DFT-r2SCAN gives a HfPd₃ contact to GaN(0001̄) an areal energy density of the interface of 1.60 J/m^2.
DFT-r2SCAN gives a PdSn contact to InGaAs₂(001) an areal energy density of the interface of 0.80 J/m^2.
DFT-r2SCAN gives a NiSi₂ contact to Ge(111) an areal energy density of the interface of 0.36 J/m^2.
DFT-r2SCAN predicts that a Pt contact to Cd₂SeTe(110) has an areal energy density of the interface of 0.43 J/m^2.
DFT-r2SCAN gives a Tl contact to Si(100) an areal energy density of the interface of 0.92 J/m^2.
DFT-r2SCAN predicts that Mo8P5 on InGaAs2(001) has an areal energy density of the interface of 1.10 J/m^2.
DFT-r2SCAN gives Ta5B6 on SiGe(001) an areal energy density of the interface of 1.69 J/m^2.
DFT-r2SCAN gives a GdB₂ contact to 4H-SiC(0001) an areal energy density of the interface of 1.49 J/m^2.
DFT-r2SCAN predicts that a Sc contact to InGaAs₂(001) has an areal energy density of the interface of -3.18 J/m^2.
DFT-r2SCAN gives a Hf contact to AlGaN₂(101̄0) an areal energy density of the interface of -1.71 J/m^2.
DFT-r2SCAN predicts that a WC contact to GaN(0001̄) has an areal energy density of the interface of 2.20 J/m^2.
DFT-r2SCAN predicts that an IrSi contact to Si(110) has an areal energy density of the interface of 1.16 J/m^2.
DFT-r2SCAN predicts that a PtBi₂ contact to Ge(100) has an areal energy density of the interface of 0.61 J/m^2.
DFT-r2SCAN gives CoSi2 on In2AsP(001) an areal energy density of the interface of 1.57 J/m^2.
DFT-r2SCAN predicts that VSb2 on CdZnTe2(110) has an areal energy density of the interface of 0.53 J/m^2.
DFT-r2SCAN predicts that a Ni₃Si contact to GaSb(110) has an areal energy density of the interface of 0.97 J/m^2.
DFT-r2SCAN predicts that a NbGa₃ contact to BAs(001) has an areal energy density of the interface of 1.22 J/m^2.
DFT-r2SCAN gives a NiSi₂ contact to Si(111) an areal energy density of the interface of 0.35 J/m^2.
DFT-r2SCAN predicts that a Nb₅Si₃ contact to Si(100) has an areal energy density of the interface of 1.57 J/m^2.
DFT-r2SCAN gives a VSi₂ contact to AlSb(001) an areal energy density of the interface of 1.79 J/m^2.
DFT-r2SCAN gives NbSi2 on CdSe(10-10) an areal energy density of the interface of 1.46 J/m^2.
DFT-r2SCAN predicts that a HfNi₂Ga contact to ZnTe(001) has an areal energy density of the interface of 0.69 J/m^2.
DFT-r2SCAN gives a Sr contact to 6H-SiC(0001̄) an areal energy density of the interface of 1.29 J/m^2.
DFT-r2SCAN gives InBi on β-Ga2O3(100) an areal energy density of the interface of 1.11 J/m^2.